compound & space group & method & magnetic moment [μB/atom] \\
\hline
MnSnWO$_6$ & P-31c & r²SCAN+U & 0.00 \\
Ag$_4$RuO$_5$ & P-1 & DFT (r2SCAN) & 0.30 \\